{"compound": "TiHg2CsI8", "space_group": "P-1", "method": "r²SCAN+U+rVV10", "magnetization M [μ_B/atom]": 0.00}
{"compound": "GdWO4Br", "space_group": "P-1", "method": "r²SCAN+U", "remark": "the magnetic order is undecided", "magnetization M [μ_B/atom]": 0.00}
{"compound": "Bi3CrAs", "space_group": "P4/nmm", "method": "r²SCAN+rVV10", "magnetization M [μ_B/atom]": 0.00}
{"compound": "NbZrPbTlO6", "space_group": "R3m", "method": "r²SCAN", "magnetization M [μ_B/atom]": 0.00}
{"compound": "IrGdCl6", "space_group": "C2", "method": "r²SCAN+rVV10", "magnetization M [μ_B/atom]": 0.88}
{"compound": "SnZn5Ru6", "space_group": "Cmmm", "system": "on the lattice of Ru6Al5Sn", "method": "PBEsol", "magnetization M [μ_B/atom]": 0.16}
{"compound": "CaHfAs2", "space_group": "R-3m", "method": "r²SCAN", "magnetization M [μ_B/atom]": 0.00}
{"compound": "Sn8Fe9Mn3", "space_group": "R-3m", "method": "r²SCAN", "remark": "the magnetic order is undecided", "magnetization M [μ_B/atom]": 1.62}
{"compound": "BiGa", "space_group": "P4/nmm", "method": "r²SCAN+rVV10", "magnetization M [μ_B/atom]": 0.00}
{"compound": "BiAsS3", "space_group": "Pnma", "method": "r²SCAN+rVV10", "magnetization M [μ_B/atom]": 0.00}
{"compound": "Ir3Se8", "space_group": "R-3", "method": "r²SCAN", "magnetization M [μ_B/atom]": 0.00}
{"compound": "SnZrO4", "space_group": "Cmmm", "method": "r²SCAN", "magnetization M [μ_B/atom]": 0.00}
{"compound": "Rb2GaNp3O12", "space_group": "R-3m", "method": "r²SCAN", "magnetization M [μ_B/atom]": 0.00}
{"compound": "PtNiCo6", "space_group": "Fm-3m", "method": "r²SCAN", "magnetization M [μ_B/atom]": 1.59}
{"compound": "TiY2BaO6", "space_group": "R3", "method": "r²SCAN", "magnetization M [μ_B/atom]": 0.00}
{"compound": "ZnTi3", "space_group": "Pm-3m", "method": "r²SCAN", "magnetization M [μ_B/atom]": 0.00}
{"compound": "TaVPd4", "space_group": "C2/m", "method": "r²SCAN", "magnetization M [μ_B/atom]": 0.00}
{"compound": "CoMn4Ta5", "space_group": "P4/mmm", "method": "r²SCAN", "magnetization M [μ_B/atom]": 0.00}
{"compound": "Mo8BiLa15O48", "space_group": "Cm", "method": "HSE06", "magnetization M [μ_B/atom]": 0.00}
{"compound": "MgInSe2", "space_group": "P4/mmm", "method": "r²SCAN", "magnetization M [μ_B/atom]": 0.00}
{"compound": "LaMn2AlGaC", "space_group": "P4mm", "method": "LDA", "magnetization M [μ_B/atom]": 0.26}
{"compound": "Fe2O3", "space_group": "Pbca", "method": "r²SCAN+U", "magnetization M [μ_B/atom]": 0.00, "measured": "Fe2O3 (γ, Fd-3m): saturation moment per atom 0.46 μB (extrapolated to 0 K)"}
{"compound": "SiMnSe4", "space_group": "C2/m", "system": "+1% biaxial strain in the (100) plane", "method": "rVV10", "magnetization M [μ_B/atom]": 0.46}
{"compound": "ScNi5", "space_group": "F-43m", "method": "r²SCAN", "magnetization M [μ_B/atom]": 0.38}